Calculated properties

Task: estimate the r²SCAN+rVV10 result for monoclinic C7H8N4S (P21).
Answer: unit cell volume (Z = 2) 394.0 Å³

Q: What does PET-MAD-S 1.6 (machine-learned potential) give for monoclinic Ru-Rh-Pt compound Ru2Rh3Pt4 (C2/m)?
A: The unit cell volume is 258.4 Å³ and the number of formula units Z is 2.

Q: What does DFT (r2SCAN) give for HfSiS (P4/nmm)?
A: The unit cell volume (6 atoms) is 99.74 Å³ and the volume per atom is 16.62 Å³.

Q: What does r²SCAN+rVV10 give for tetragonal magnesium gallium selenide (I-42m)?
A: The unit cell volume (14 atoms) is 348.0 Å³.

Q: What does DFT (LDA) give for rhombohedral Ca-Ga compound CaGa2 (R-3m)?
A: The unit cell volume (hexagonal axes) is 204.1 Å³ and the number of atoms in the cell is 9.

Task: estimate the GFN1-xTB (tight binding) result for trigonal Ge7Si (P3m1).
Answer: unit cell volume 192.1 Å³, number of atoms in the cell 8 and volume per atom 24.02 Å³

Task: estimate the DFT-PBE result for GeO2 (R32).
Answer: unit cell volume (hexagonal axes) 530.2 Å³ and number of atoms in the cell 27

Task: estimate the DFT (r2SCAN) result for monoclinic rubidium copper iron oxide Rb4Cu2Fe4O9 (C2).
Answer: unit cell volume 675.3 Å³ and number of atoms in the cell 38

Task: estimate the DFT (r2SCAN) result for orthorhombic Ag2SnSSe2 (Cmc21).
Answer: unit cell volume 638.3 Å³ and number of formula units Z 4

Q: What does r²SCAN+rVV10 give for Heusler Co2MnGe?
A: The unit cell volume (16 atoms) is 182.1 Å³.

Task: estimate the MACE-MPA-0 (machine-learned potential) result for Heusler Ni2MnSn (Fm-3m).
Answer: unit cell volume (Z = 4) 223.3 Å³ and volume per atom 13.95 Å³

Task: estimate the DFT (r2SCAN) result for orthorhombic Cs2SeF2BrCl3 (Fmm2).
Answer: unit cell volume (36 atoms) 1083 Å³